r2SCAN + spin-orbit coupling run on tetragonal Cd4OF6 in P42/nmc finished: spin splitting of the valence band = 0.00 meV, coefficient α of the SOC-induced valence-band spin splitting = 0.00 eV Å, spin-splitting energy ΔE (CB) = 0.00 meV, linear spin-splitting coefficient of the conduction band = 0.00 eV Å
r2SCAN + spin-orbit coupling run on CaInAlF6 in P312 finished: spin splitting of the valence band = 2 meV, spin-splitting energy ΔE (CB) = 0.00 meV, linear spin-splitting coefficient of the conduction band = 0.08 eV Å
r2SCAN + spin-orbit coupling run on hexagonal CaBi4Si3O13 in P63 finished: spin splitting of the valence band = 12 meV, spin-splitting energy ΔE (CB) = 110 meV
r2SCAN + spin-orbit coupling run on Sr(NO3)2 in Pa-3 finished: spin splitting of the valence band = 0.00 meV, coefficient α of the SOC-induced valence-band spin splitting = 0.00 eV Å, spin-splitting energy ΔE (CB) = 0.00 meV, linear spin-splitting coefficient of the conduction band = 0.00 eV Å
r2SCAN + spin-orbit coupling run on tetragonal lanthanum oxyhydride (LaHO) in P4/nmm finished: spin splitting of the valence band = 0.00 meV, coefficient α of the SOC-induced valence-band spin splitting = 0.00 eV Å, spin-splitting energy ΔE (CB) = 0.00 meV, linear spin-splitting coefficient of the conduction band = 0.00 eV Å
r2SCAN + spin-orbit coupling run on monoclinic silver indium tin sulfide Ag2In2SnS6 in C2/m finished: spin splitting of the valence band = 0.00 meV, coefficient α of the SOC-induced valence-band spin splitting = 0.00 eV Å, spin-splitting energy ΔE (CB) = 0.00 meV, linear spin-splitting coefficient of the conduction band = 0.00 eV Å
r2SCAN + spin-orbit coupling run on tetragonal lanthanum orthoantimonate (LaSbO4) in I41/a finished: spin splitting of the valence band = 0.00 meV, coefficient α of the SOC-induced valence-band spin splitting = 0.00 eV Å, spin-splitting energy ΔE (CB) = 0.00 meV, linear spin-splitting coefficient of the conduction band = 0.00 eV Å
r2SCAN + spin-orbit coupling run on monoclinic silver iridium fluoride Ag3IrF6 in P21/c finished: spin splitting of the valence band = 0.00 meV, coefficient α of the SOC-induced valence-band spin splitting = 0.00 eV Å, spin-splitting energy ΔE (CB) = 0.00 meV, linear spin-splitting coefficient of the conduction band = 0.00 eV Å
r2SCAN + spin-orbit coupling run on tetragonal Cs2ZrIBr5 in I4mm finished: spin splitting of the valence band = 0.00 meV, spin-splitting energy ΔE (CB) = 0.00 meV
r2SCAN + spin-orbit coupling run on monoclinic strontium rhenium nitride SrReN3 in C2/c finished: spin splitting of the valence band = 0.00 meV, coefficient α of the SOC-induced valence-band spin splitting = 0.00 eV Å, spin-splitting energy ΔE (CB) = 0.00 meV, linear spin-splitting coefficient of the conduction band = 0.00 eV Å
r2SCAN + spin-orbit coupling run on LaICl2 in P21/m finished: spin splitting of the valence band = 0.00 meV, coefficient α of the SOC-induced valence-band spin splitting = 0.00 eV Å, spin-splitting energy ΔE (CB) = 0.00 meV, linear spin-splitting coefficient of the conduction band = 0.00 eV Å
r2SCAN + spin-orbit coupling run on LaAsO4 in I41/a finished: spin splitting of the valence band = 0.00 meV, coefficient α of the SOC-induced valence-band spin splitting = 0.00 eV Å, spin-splitting energy ΔE (CB) = 0.00 meV, linear spin-splitting coefficient of the conduction band = 0.00 eV Å
r2SCAN + spin-orbit coupling run on Ca2AsPO7 in Cm finished: spin splitting of the valence band = 0.00 meV, spin-splitting energy ΔE (CB) = 0.00 meV
r2SCAN + spin-orbit coupling run on (C8H6O4)(C4H4N2) in P-1 finished: spin splitting of the valence band = 0.00 meV, coefficient α of the SOC-induced valence-band spin splitting = 0.00 eV Å, spin-splitting energy ΔE (CB) = 0.00 meV, linear spin-splitting coefficient of the conduction band = 0.00 eV Å
r2SCAN + spin-orbit coupling run on orthorhombic NaLiPo in Pnma finished: spin splitting of the valence band = 0.00 meV, coefficient α of the SOC-induced valence-band spin splitting = 0.00 eV Å, spin-splitting energy ΔE (CB) = 0.00 meV, linear spin-splitting coefficient of the conduction band = 0.00 eV Å
r2SCAN + spin-orbit coupling run on triclinic BaAsO3 in P1 finished: spin splitting of the valence band = 11 meV, spin-splitting energy ΔE (CB) = 0.00 meV
r2SCAN + spin-orbit coupling run on monoclinic C6H16Cl2N2O3 in P21 finished: spin splitting of the valence band = 0.00 meV, spin-splitting energy ΔE (CB) = 0.00 meV
r2SCAN + spin-orbit coupling run on monoclinic C20H15NS in P21 finished: spin splitting of the valence band = 0.00 meV, spin-splitting energy ΔE (CB) = 0.00 meV
r2SCAN + spin-orbit coupling run on monoclinic thallium silver fluoride Tl3AgF6 in C2/m finished: spin splitting of the valence band = 0.00 meV, coefficient α of the SOC-induced valence-band spin splitting = 0.00 eV Å, spin-splitting energy ΔE (CB) = 0.00 meV, linear spin-splitting coefficient of the conduction band = 0.00 eV Å
r2SCAN + spin-orbit coupling run on monoclinic thallium mercury bromide Tl2HgBr8 in C2/m finished: spin splitting of the valence band = 0.00 meV, coefficient α of the SOC-induced valence-band spin splitting = 0.00 eV Å, spin-splitting energy ΔE (CB) = 0.00 meV, linear spin-splitting coefficient of the conduction band = 0.00 eV Å
r2SCAN + spin-orbit coupling run on cubic potassium calcium magnesium hydride K2CaMgH6 in Fm-3m finished: spin splitting of the valence band = 0.00 meV, coefficient α of the SOC-induced valence-band spin splitting = 0.00 eV Å, spin-splitting energy ΔE (CB) = 0.00 meV, linear spin-splitting coefficient of the conduction band = 0.00 eV Å
r2SCAN + spin-orbit coupling run on hexagonal nickel dioxide (NiO2) in P63mc finished: spin splitting of the valence band = 1 meV, spin-splitting energy ΔE (CB) = 1 meV
r2SCAN + spin-orbit coupling run on triclinic C5H7CdCl2N3O3 in P-1 finished: spin splitting of the valence band = 0.00 meV, coefficient α of the SOC-induced valence-band spin splitting = 0.00 eV Å, spin-splitting energy ΔE (CB) = 0.00 meV, linear spin-splitting coefficient of the conduction band = 0.00 eV Å
r2SCAN + spin-orbit coupling run on rhombohedral barium orthoborate (Ba3(BO3)2) in R-3c finished: spin splitting of the valence band = 0.00 meV, coefficient α of the SOC-induced valence-band spin splitting = 0.00 eV Å, spin-splitting energy ΔE (CB) = 0.00 meV, linear spin-splitting coefficient of the conduction band = 0.00 eV Å
r2SCAN + spin-orbit coupling run on Ba3CaPa2N6 in C2/m finished: spin splitting of the valence band = 0.00 meV, coefficient α of the SOC-induced valence-band spin splitting = 0.00 eV Å, spin-splitting energy ΔE (CB) = 0.00 meV, linear spin-splitting coefficient of the conduction band = 0.00 eV Å
r2SCAN + spin-orbit coupling run on C8H12HgN2S2 in C2/c finished: spin splitting of the valence band = 0.00 meV, coefficient α of the SOC-induced valence-band spin splitting = 0.00 eV Å, spin-splitting energy ΔE (CB) = 0.00 meV, linear spin-splitting coefficient of the conduction band = 0.00 eV Å
r2SCAN + spin-orbit coupling run on triclinic C11H10ClNO2S in P-1 finished: spin splitting of the valence band = 0.00 meV, coefficient α of the SOC-induced valence-band spin splitting = 0.00 eV Å, spin-splitting energy ΔE (CB) = 0.00 meV, linear spin-splitting coefficient of the conduction band = 0.00 eV Å
r2SCAN + spin-orbit coupling run on monoclinic NH2TeF5 in P21 finished: spin splitting of the valence band = 0.00 meV, spin-splitting energy ΔE (CB) = 0.00 meV
r2SCAN + spin-orbit coupling run on C24H16Cl4I2N4O4Ru2 in P-1 finished: spin splitting of the valence band = 0.00 meV, coefficient α of the SOC-induced valence-band spin splitting = 0.00 eV Å, spin-splitting energy ΔE (CB) = 0.00 meV, linear spin-splitting coefficient of the conduction band = 0.00 eV Å
r2SCAN + spin-orbit coupling run on trigonal strontium niobium vanadium oxide SrNbVO6 in P3 finished: spin splitting of the valence band = 0.00 meV, spin-splitting energy ΔE (CB) = 0.00 meV
r2SCAN + spin-orbit coupling run on Na3Mg2P5O16 in P2/c finished: spin splitting of the valence band = 0.00 meV, coefficient α of the SOC-induced valence-band spin splitting = 0.00 eV Å, spin-splitting energy ΔE (CB) = 0.00 meV, linear spin-splitting coefficient of the conduction band = 0.00 eV Å
r2SCAN + spin-orbit coupling run on triclinic C10H12O3 in P-1 finished: spin splitting of the valence band = 0.00 meV, coefficient α of the SOC-induced valence-band spin splitting = 0.00 eV Å, spin-splitting energy ΔE (CB) = 0.00 meV, linear spin-splitting coefficient of the conduction band = 0.00 eV Å